Calculated properties

Q: What does DFT (r2SCAN) give for Co-Fe-Nb-B amorphous alloy (23 at.% Fe, 15 at.% Nb and 11 at.% B, balance Co) (remark: a learned potential made the glass)?
A: The mass density (ρ) is 8.311 g/cm3 and the formation energy is 0.039 eV per atom.

Task: estimate the DFT (r2SCAN) result for Ca2Ir2Ga3Al in Cm, #8.
Answer: V_zz(Al) 3.78 ×10²¹ V/m², asymmetry parameter of the electric field gradient at Al 0.07, magnitude of the Al quadrupole coupling constant 13.4 MHz and position of the highest-frequency peak in the aluminum NQR spectrum 4.01 MHz

Task: estimate the DFT (r2SCAN) result for Sc2FeRh5 in Pbam, #55.
Answer: enthalpy of formation -0.63 eV per atom

Q: What does r2SCAN+U+rVV10 give for Pb2MnInBr8 in P2/m, #10?
A: The density of states at the Fermi level with spin-orbit coupling is 0.17 per eV per atom.

Task: estimate the DFT (r2SCAN) result for Hf5ZrFe4 in P4/mmm.
Answer: cell volume per atom 16.9 A^3/atom

Q: What does r2SCAN+rVV10 and r2SCAN give for Ca4AsNTe in Cmcm, #63?
A: The Fröhlich coupling constant α for electrons is 1.35, the polaron binding energy for electrons is 41 meV, the conduction-band polaron mass is 0.44 m_e, the valence-band Fröhlich constant is 1.46, the binding energy of the hole polaron is 44 meV and the polaron effective mass m_p* (holes) is 0.58 m_e.

Task: estimate the HSE12s result for Cr3N in P6_322, #182.
Answer: D(E) averaged from about 0.2 eV below to about 0.2 eV above E_F 0.639 states/eV per atom

Task: estimate the r2SCAN with HSE06 band edges result for AlN(000-1) contacted by Sc5Sn3 (remark: this method failed its lab check).
Answer: Schottky barrier Φ_n 2.03 eV and Schottky barrier Φ_p 3.58 eV

Q: What does r2SCAN+rVV10 give for AuAsSe in P2_1/c, #14?
A: The minimum arsenic–selenium bond distance d_min is 2.41 Å and the minimum gold–arsenic bond distance d_min is 2.48 Å.

Q: What does r2SCAN+U give for Sr3NiIr2O9 in P-3m1, #164?
A: The C11 is 268 GPa, the C12 is 114 GPa, the C13 is 120 GPa, the C33 is 268 GPa, the C44 is 82.7 GPa and the C14 is -6.9 GPa.

Q: What does DFT (r2SCAN) give for ScMgB4 in P6/mmm, #191?
A: The bulk elastic modulus is 171 GPa.

Task: estimate the MACE-MPA-0 (machine-learned potential) result for LaAlGeN2O2 in P3m1, #156.
Answer: cell volume per atom 14.9 A^3/atom

Q: What does DFT (r2SCAN) give for YZn2Al3 in C2/m, #12?
A: The Y-4d N(E_F) per eV per Y atom is 0.71, the Zn-3d N(E_F) per eV per Zn atom is 0.012 and the Al-3p N(E_F) per eV per Al atom is 0.24.

Q: What does hybrid DFT (HSE06) give for the random-alloy phase of Ba3V1.8Nb0.2O8 in R-3m, #166?
A: The energy of the lowest conduction band near the k-point (0.42, 0, 0.93) above the valence-band top is 5.45 eV, the energy gap to the conduction band edge at the Γ point is 5.67 eV and the energy gap to the conduction band edge at the zone-boundary point k = (0, 0.5, 1) is 5.67 eV.

Task: estimate the DFT (r2SCAN) result for Ta6Mn5Ru in Immm, #71.
Answer: enthalpy of formation -0.18 eV per atom

Task: estimate the r2SCAN+U result for Na5LiFe2(CO3)2(PO4)2 in Pm.
Answer: electron effective mass along b 7.5 m_e, electron eff. mass (3° off the (100) normal) 8.7 m_e and effective mass of electrons at an angle of 3° to the crystallographic c axis 14 m_e